CdZnSeS (space group P3m1) | r²SCAN + SOC | undoped conductivity over relaxation time (a, 900 K) 0.00020 ×10¹⁸ per Ω m s | undoped conductivity over relaxation time (c, 900 K) 0.00021 ×10¹⁸ per Ω m s
Ag₂CuPS₄ (space group I4̄) | r²SCAN + SOC | undoped conductivity over relaxation time (a, 900 K) 0.0012 ×10¹⁸ per Ω m s | undoped conductivity over relaxation time (c, 900 K) 0.00094 ×10¹⁸ per Ω m s
AgGaSeS (space group Cc) | r²SCAN + SOC | undoped conductivity over relaxation time (best conducting, 600 K) 4.9e-05 ×10¹⁸ per Ω m s | undoped conductivity over relaxation time (best conducting, 900 K) 0.0047 ×10¹⁸ per Ω m s | undoped conductivity over relaxation time (second, 600 K) 3.9e-05 ×10¹⁸ per Ω m s | undoped conductivity over relaxation time (second, 900 K) 0.0041 ×10¹⁸ per Ω m s | undoped conductivity over relaxation time (third, 600 K) 3.9e-05 ×10¹⁸ per Ω m s | undoped conductivity over relaxation time (third, 900 K) 0.0040 ×10¹⁸ per Ω m s
hexagonal Rb₃Bi (space group P6₃/mmc) | HSE06 + SOC | undoped conductivity over relaxation time (a, 300 K) 1.3 ×10¹⁸ per Ω m s | undoped conductivity over relaxation time (a, 600 K) 3.4 ×10¹⁸ per Ω m s | undoped conductivity over relaxation time (a, 900 K) 5.8 ×10¹⁸ per Ω m s | undoped conductivity over relaxation time (c, 300 K) 2.2 ×10¹⁸ per Ω m s | undoped conductivity over relaxation time (c, 600 K) 4.9 ×10¹⁸ per Ω m s | undoped conductivity over relaxation time (c, 900 K) 7.9 ×10¹⁸ per Ω m s
magnesium tetraphosphide (space group P2₁/c) | HSE06 + SOC | undoped conductivity over relaxation time (600 K) 5e-05 ×10¹⁸ per Ω m s | undoped conductivity over relaxation time (900 K) 0.0051 ×10¹⁸ per Ω m s
ordered Cd₀.₅Zn₀.₅O (space group Pna2₁) | HSE06 + SOC | undoped conductivity over relaxation time (a, 900 K) 0.00042 ×10¹⁸ per Ω m s | undoped conductivity over relaxation time (b, 900 K) 0.00042 ×10¹⁸ per Ω m s | undoped conductivity over relaxation time (c, 900 K) 0.00041 ×10¹⁸ per Ω m s
ScAlCO (space group R3̄m) | r²SCAN + SOC (remark: The undoped crystal's own electrons and holes change the coefficient by 10 μV/K or more up to 10¹⁸ per cm³ at 600 K and up to 10¹⁹ at 900 K, and the second set's often at heavier doping and lower temperature too. Those values hang on the gap, and on giving electrons and holes the same relaxation time. r2SCAN usually makes a gap too narrow. HSE06 gives these bands a gap of 1.18 eV) | undoped conductivity over relaxation time (a, 300 K) 4.6e-05 ×10¹⁸ per Ω m s | undoped conductivity over relaxation time (a, 600 K) 0.049 ×10¹⁸ per Ω m s | undoped conductivity over relaxation time (a, 900 K) 0.60 ×10¹⁸ per Ω m s | undoped conductivity over relaxation time (c, 300 K) 6e-06 ×10¹⁸ per Ω m s | undoped conductivity over relaxation time (c, 600 K) 0.0050 ×10¹⁸ per Ω m s | undoped conductivity over relaxation time (c, 900 K) 0.052 ×10¹⁸ per Ω m s
LaY2In3Te6 (space group C2/m) | HSE06 + SOC | undoped conductivity over relaxation time (300 K) 0.0098 ×10¹⁸ per Ω m s | undoped conductivity over relaxation time (600 K) 0.38 ×10¹⁸ per Ω m s | undoped conductivity over relaxation time (900 K) 1.5 ×10¹⁸ per Ω m s
SrBiO3 (space group R-3c) | HSE06 + SOC | undoped conductivity over relaxation time (a, 300 K) 260 ×10¹⁸ per Ω m s | undoped conductivity over relaxation time (a, 600 K) 260 ×10¹⁸ per Ω m s | undoped conductivity over relaxation time (a, 900 K) 260 ×10¹⁸ per Ω m s | undoped conductivity over relaxation time (c, 300 K) 240 ×10¹⁸ per Ω m s | undoped conductivity over relaxation time (c, 600 K) 240 ×10¹⁸ per Ω m s | undoped conductivity over relaxation time (c, 900 K) 240 ×10¹⁸ per Ω m s
mercury tin sulfide HgSnS (space group Cmcm) | r²SCAN + SOC (remark: The undoped crystal's own electrons and holes change the coefficient by 10 μV/K or more up to 10²⁰ per cm³ at 300 K, up to 10²⁰ at 600 K and up to 10²⁰ at 900 K, and the second set's often at heavier doping and lower temperature too. Those values, of which some even have their sign reversed, hang on the overlap, and on giving electrons and holes the same relaxation time. r2SCAN can close a real gap. HSE06 gives these bands no gap) | undoped conductivity over relaxation time (300 K) 50 ×10¹⁸ per Ω m s | undoped conductivity over relaxation time (600 K) 54 ×10¹⁸ per Ω m s | undoped conductivity over relaxation time (900 K) 59 ×10¹⁸ per Ω m s
Ge5Te4Se (space group C2/m) | r²SCAN + SOC (remark: The undoped crystal's own electrons and holes change the coefficient by 10 μV/K or more up to 10¹⁸ per cm³ at 300 K, up to 10¹⁹ at 600 K and up to 10²⁰ at 900 K, and the second set's often at heavier doping and lower temperature too. Those values hang on the gap, and on giving electrons and holes the same relaxation time. r2SCAN usually makes a gap too narrow. HSE06 gives these bands a gap of 0.28 eV) | undoped conductivity over relaxation time (best conducting, 300 K) 0.93 ×10¹⁸ per Ω m s | undoped conductivity over relaxation time (best conducting, 600 K) 5.5 ×10¹⁸ per Ω m s | undoped conductivity over relaxation time (best conducting, 900 K) 15 ×10¹⁸ per Ω m s | undoped conductivity over relaxation time (second, 300 K) 0.68 ×10¹⁸ per Ω m s | undoped conductivity over relaxation time (second, 600 K) 3.8 ×10¹⁸ per Ω m s | undoped conductivity over relaxation time (second, 900 K) 11 ×10¹⁸ per Ω m s
SrYCuTe2Se (space group Cmcm) | HSE06 + SOC | undoped conductivity over relaxation time (600 K) 6.8e-05 ×10¹⁸ per Ω m s | undoped conductivity over relaxation time (900 K) 0.0047 ×10¹⁸ per Ω m s